With DFT-r2SCAN, we obtain for Al$_2$CuRh (Cmme) a mean Bader charge (Rh) of -2.88 e, a mean Bader charge (Cu) of -0.82 e and a mean Bader charge (Al) of 1.85 e. With DFT-r2SCAN, we obtain for Rh3ZnC (Pm-3m) a mean Bader charge (Rh) of 0.06 e, a mean Bader charge (Zn) of 0.56 e and a mean Bader charge (C) of -0.75 e. Calculations on C$_2$CuHf$_4$In (P-6m2) with DFT-r2SCAN yield a mean Bader charge (Hf) of 1.66 e, a mean Bader charge (Cu) of -1.23 e, a mean Bader charge (In) of -0.94 e and a mean Bader charge (C) of -2.24 e. Calculations on Ca2MgGa6 (P-3m1) with DFT-r2SCAN yield a mean Bader charge (Ca) of 1.35 e, a mean Bader charge (Mg) of 1.46 e and a mean Bader charge (Ga) of -0.69 e. With DFT-r2SCAN, we obtain for Hf$_3$MnNi$_{12}$ (P4/mmm) a mean Bader charge (Hf) of 1.59 e, a mean Bader charge (Mn) of 0.70 e and a mean Bader charge (Ni) of -0.46 e. Calculations on trigonal RbBaMoF6 (P-31c) with r2SCAN+U yield a mean Bader charge (Rb) of 0.92 e, a mean Bader charge (Ba) of 1.75 e, a mean Bader charge (Mo) of 2.15 e and a mean Bader charge (F) of -0.80 e. Calculations on europium stannate (Fd-3m) with DFT-r2SCAN yield a mean Bader charge (Eu) of 2.10 e, a mean Bader charge (Sn) of 2.58 e and a mean Bader charge (O) of -1.34 e. Calculations on Ge$_5$La$_5$Ni$_2$ (C2/m) with DFT-r2SCAN yield a mean Bader charge (La) of 1.41 e, a mean Bader charge (Ni) of -0.59 e and a mean Bader charge (Ge) of -1.17 e.